AgAuSe in P63/mmc / DFT (PBEsol) / conventional cell volume 113.7 Å³ / number of formula units Z 2 / volume per atom 18.95 Å³
NbRuRhPt in Pmmm / optB88-vdW / unit cell volume 60.94 Å³ / number of atoms in the cell 4 / volume per atom 15.23 Å³
Ba2AuSi in R3m / AM05 / unit-cell volume (hexagonal axes, Z = 3) 452.1 Å³ / volume per atom 37.68 Å³
orthorhombic GaScY2N4 in Pmmm / DFT (PBEsol) / cell volume 100.7 Å³ / number of atoms in the cell 8
hexagonal Ni2FeY in P6_3/mmc / r2SCAN meta-GGA / conventional cell volume 129.7 Å³ / number of formula units Z 2
hexagonal Al9PdNiEu in P-6m2 / DFT (PBEsol) / cell volume 213.2 Å³ / number of atoms in the cell 12 / volume per atom 17.77 Å³
triclinic Ga2Ni8NbTi in P-1 / HSE06 hybrid DFT / cell volume (12 atoms) 143.2 Å³ / volume per atom 11.93 Å³
ZnSc3N2 in P63/mmc / r2SCAN meta-GGA / unit cell volume (Z = 2) 171.6 Å³
monoclinic YIn3N4 in P2_1/m / PET-OMat-S (machine-learned potential) / cell volume V 215.6 Å³ / number of atoms in the cell 16 / volume per atom 13.48 Å³
MnFe2Ni in P4/mmm / PET-OMat-S (machine-learned potential) / unit cell volume 44.30 Å³ / number of atoms in the cell 4 / volume per atom 11.08 Å³
wurtzite GaAs in P63mc / r2SCAN+rVV10 / unit cell volume (Z = 2) 90.00 Å³ / volume per atom 22.50 Å³
monoclinic BaAs2Se4 in P2_1/c / r2SCAN+rVV10 / volume of the conventional unit cell 1555 Å³ / number of formula units Z 8 / volume per atom 27.76 Å³
trigonal Al2In2NP3 in P3m1 / HSE06 hybrid DFT / unit cell volume (Z = 1) 163.0 Å³ / volume per atom 20.38 Å³
monoclinic PbSiO4 in P2/c / DFT (PBEsol) / unit-cell volume (12 atoms) 126.2 Å³
monoclinic Pd2Co2GeSi3 in Pm / SevenNet-0 (machine-learned potential) / cell volume V 109.2 Å³ / number of atoms in the cell 8
rhombohedral IrCoRu2Si8 in R3m / DFT (PBEsol) / volume of the conventional unit cell (hexagonal axes) 514.7 Å³ / number of atoms in the cell 36